First-principles data

Stillinger-Weber (force field) run on Zn4S3Te (R3m) finished: unit cell volume (hexagonal axes, 24 atoms) = 532.6 Å³
DFT (r2SCAN) run on cubic titanium(III) oxide (Im-3m) finished: unit-cell volume = 552.0 Å³, number of formula units Z = 10
DFT (PBEsol) run on BeCdO2 (Pmn21) finished: volume of the unit cell = 81.65 Å³, number of atoms in the cell = 8
vdW-DF3-opt2 run on TaGe2 (I4/mcm) finished: unit cell volume = 215.2 Å³, number of atoms in the cell = 12, volume per atom = 17.94 Å³
DFT (r2SCAN) run on trigonal magnesium indium sulfide (P3m1) finished: unit cell volume = 341.5 Å³, number of atoms in the cell = 14
DFT (r2SCAN) run on orthorhombic TiMoB4 (Immm) finished: volume of the conventional unit cell = 102.8 Å³, number of atoms in the cell = 12
AM05 run on tetragonal Nb4RuMo3 (P4/mmm) finished: volume of the unit cell = 128.3 Å³, number of formula units Z = 1
DFT (r2SCAN) run on Lu3MnPd4 (Im-3m) finished: volume of the conventional unit cell (16 atoms) = 299.5 Å³
vdW-DF-cx run on monoclinic CoPt3GeSi3 (Pm) finished: conventional cell volume (8 atoms) = 116.7 Å³
MACE-MPA-0 (machine-learned potential) run on BiPb2NbO6 (Pmm2) finished: unit cell volume = 179.7 Å³, number of atoms in the cell = 10
r2SCAN+D3(BJ) run on orthorhombic C6H6N2O2 (Pna21) finished: cell volume V (64 atoms) = 577.8 Å³
DFT (PBEsol) run on fluorite-type platinum dialuminide finished: conventional cell volume = 205.9 Å³, number of atoms in the cell = 12